Calculated properties

compound  space group  method  result
BaMg3In2  P6/mmm, hexagonal  r2SCAN  energy relative to the most stable decomposition products 77 meV/atom; Fermi-level density of states 0.45 per eV per atom
Cs2AuI7  I4/mmm, tetragonal  r2SCAN+rVV10  energy relative to the most stable decomposition products 28 meV/atom
Ba2PtTe  R-3m  r2SCAN+rVV10  energy relative to the most stable decomposition products 121 meV/atom
RbLaHf2O6  P4/mmm  r2SCAN+rVV10  energy relative to the most stable decomposition products 11 meV/atom
Cs2P4O11  P1, triclinic  r2SCAN  energy relative to the most stable decomposition products -15 meV/atom
CaNi(SeO3)2  C2/c  r2SCAN+U  energy relative to the most stable decomposition products 6 meV/atom
Ti2TaCo2Si3  Cmcm, orthorhombic  PBE  energy relative to the most stable decomposition products 24 meV/atom
LuHfTaO6  Pc, monoclinic  PBE  energy relative to the most stable decomposition products 37 meV/atom
AuAsTe  Pca21, orthorhombic  r2SCAN+D4  energy relative to the most stable decomposition products 25 meV/atom
Tl2MgS2  P-3m1, trigonal  r2SCAN+rVV10  energy relative to the most stable decomposition products 31 meV/atom
Ni2CoAlSe4  P1, triclinic  r2SCAN  energy relative to the most stable decomposition products 66 meV/atom; Fermi-level density of states 0.20 per eV per atom
Li7Zn5Ge3  P-43m  r2SCAN  energy relative to the most stable decomposition products 35 meV/atom; Fermi-level density of states 0.16 per eV per atom
Tl2Se3Cl2  C2, monoclinic  r2SCAN+rVV10  energy relative to the most stable decomposition products 29 meV/atom
Ni2RuZnGa2  Cmmm, orthorhombic  r2SCAN  energy relative to the most stable decomposition products 31 meV/atom
Li2Si6O13  Cc, monoclinic  r2SCAN+rVV10  energy relative to the most stable decomposition products 31 meV/atom
SiClF2  P-1  r2SCAN+rVV10  energy relative to the most stable decomposition products 40 meV/atom
GdRu4Si3B  P4/nmm, tetragonal  PBE  energy relative to the most stable decomposition products 99 meV/atom; crystal binding energy relative to isolated atoms 6.23 eV/atom; Fermi-level density of states 0.46 per eV per atom
NiV2S4  Fd-3m, cubic  r2SCAN  energy relative to the most stable decomposition products 35 meV/atom; Fermi-level density of states 0.80 per eV per atom
NaNbOBr4  C2, monoclinic  rev-vdW-DF2  energy relative to the most stable decomposition products 22 meV/atom
CsSrRu4As4  P4/mmm, tetragonal  r2SCAN+rVV10  energy relative to the most stable decomposition products -7 meV/atom; Fermi-level density of states 0.38 per eV per atom
P4S5I2  P1  r2SCAN+D4  energy relative to the most stable decomposition products 94 meV/atom
RaAlGeH  Pmn21, orthorhombic  r2SCANh  energy relative to the most stable decomposition products 18 meV/atom
LiTi2N3  Immm  r2SCAN  energy relative to the most stable decomposition products -18 meV/atom
MnFe2SnS6  P-3m1, trigonal  r2SCAN  energy relative to the most stable decomposition products 15 meV/atom